First-principles data

thortveitite (scandium disilicate) by HSE06 → unit cell volume (22 atoms) 252.8 Å³, volume per atom 11.49 Å³
indium [Im-3m] by r2SCAN+D3(BJ) → unit cell volume 52.04 Å³, number of atoms in the cell 2, volume per atom 26.02 Å³
face-centered cubic iridium by r2SCAN+rVV10 → cell volume V 56.89 Å³, number of atoms in the cell 4
Zr3TiHf2Ge4 [Amm2] by PET-MAD-S 1.6 (machine-learned potential) → cell volume 374.7 Å³, number of atoms in the cell 20
YAlGe2 [I4/mmm] by r²SCAN → volume of the unit cell 323.5 Å³, number of formula units Z 4, volume per atom 20.22 Å³
niobium nitride [I41md] by LDA → unit cell volume 83.92 Å³, number of atoms in the cell 8
Fe3Pd2Zn [P-3m1] by PBE → volume of the unit cell 81.12 Å³, number of atoms in the cell 6
ZrPdAuTl [F-43m] by PET-OMat-S (machine-learned potential) → conventional cell volume (16 atoms) 311.5 Å³
B1 lanthanum monoselenide by r2SCAN+rVV10 → cell volume V 224.8 Å³, number of formula units Z 4
ZnO [I4/m] by PET-OMat-S (machine-learned potential) → unit cell volume 235.3 Å³, number of atoms in the cell 16
Ti2SnSSe5 [P3m1] by r2SCAN+D3(BJ) → unit-cell volume 206.8 Å³, number of atoms in the cell 9, volume per atom 22.98 Å³
SrCaO2 [R-3m] by r2SCAN+rVV10 → conventional cell volume (hexagonal axes) 183.2 Å³, number of atoms in the cell 12, volume per atom 15.27 Å³
Cs4RbKAs2 [P-6m2] by HSE06 → unit cell volume (8 atoms) 368.3 Å³
beta-gallium selenide [P63/mmc] by rev-vdW-DF2 → conventional cell volume 200.2 Å³, number of formula units Z 4
K2AgAs [Cmcm] by PET-OMAD-S (machine-learned potential) → unit cell volume (Z = 4) 462.6 Å³, volume per atom 28.92 Å³
CuTlS2 [P-4m2] by r²SCAN → unit cell volume 89.17 Å³, number of formula units Z 1, volume per atom 22.29 Å³
WMoC [P3m1] by PBEsol → cell volume V 36.88 Å³, number of atoms in the cell 3, volume per atom 12.29 Å³
hcp osmium by AM05 → cell volume V 27.58 Å³, number of atoms in the cell 2, volume per atom 13.79 Å³
BaCaHf2O6 [Pmm2] by PET-OMat-S+D3(BJ) (machine-learned potential) → volume of the unit cell 141.6 Å³, number of formula units Z 1
MgCdAs4 [F222] by r2SCAN-L → unit-cell volume (24 atoms) 597.7 Å³
Zr3PtS8 [P-3m1] by rev-vdW-DF2 → unit-cell volume 256.3 Å³, number of atoms in the cell 12
tungsten digermanide [I4/mmm] by r²SCAN → unit cell volume 90.37 Å³, number of formula units Z 2
Zn2Sn2C3 [R3m] by PBEsol → unit cell volume (hexagonal axes, 21 atoms) 301.0 Å³
SiSn [C2/c] by GFN1-xTB (tight binding) → unit cell volume (16 atoms) 427.4 Å³, volume per atom 26.71 Å³